{"formula": "In2AlBP4", "sg": "I-42m", "xc": "r2SCAN", "cell volume V (Z = 2) [Å³]": 324.3}
{"formula": "TiMo2Ru", "sg": "Immm", "xc": "AM05", "cell volume V (Z = 2) [Å³]": 117.5}
{"formula": "Hf3NbCN2", "sg": "Imm2", "xc": "SOGGA11", "cell volume V [Å³]": 186.1, "number of atoms in the cell": 14}
{"formula": "BaY2MgO5", "sg": "Immm", "xc": "r2SCAN", "cell volume V (Z = 2) [Å³]": 247.5}
{"formula": "CaCu5-type LaCu5", "sg": "P6/mmm", "xc": "CHGNet 0.3.0 (machine-learned potential)", "cell volume V [Å³]": 94.55, "number of atoms in the cell": 6}
{"formula": "In2Se", "sg": "P-3m1", "xc": "optB86b-vdW", "cell volume V (Z = 1) [Å³]": 82.99, "volume per atom [Å³]": 27.66}
{"formula": "CdZnTe2", "sg": "P-4m2", "xc": "PET-OMat-S (machine-learned potential)", "cell volume V [Å³]": 131.3, "number of formula units Z": 1}
{"formula": "Rb4Au7Sn2", "sg": "R-3m", "xc": "PET-OMat-S (machine-learned potential)", "cell volume V (hexagonal axes) [Å³]": 1242, "number of atoms in the cell": 39}
{"formula": "SrInCrO4", "sg": "I4mm", "xc": "r2SCAN", "remark": "not the ground state", "cell volume V (14 atoms) [Å³]": 173.5, "volume per atom [Å³]": 12.39}
{"formula": "hexagonal NiSe", "xc": "PET-OMat-S (machine-learned potential)", "cell volume V (4 atoms) [Å³]": 61.57}
{"formula": "Mn5B2", "sg": "C2/c", "xc": "PET-OMat-S (machine-learned potential)", "cell volume V (28 atoms) [Å³]": 264.3}
{"formula": "β′-TiCu4", "xc": "PBEsol", "cell volume V (10 atoms) [Å³]": 121.4, "volume per atom [Å³]": 12.14}
{"formula": "Cu2AuZn3", "sg": "P4/mmm", "xc": "LDA", "cell volume V [Å³]": 77.68, "number of atoms in the cell": 6}
{"formula": "VNi2B12", "sg": "C2/c", "xc": "PBE", "cell volume V (Z = 4) [Å³]": 459.0, "volume per atom [Å³]": 7.650}
{"formula": "In5P2As3", "sg": "R3m", "xc": "r2SCAN", "cell volume V (hexagonal axes, 30 atoms) [Å³]": 821.2, "volume per atom [Å³]": 27.37}
{"formula": "Al3InN4", "sg": "C2/m", "xc": "PBEsol", "cell volume V (16 atoms) [Å³]": 152.7}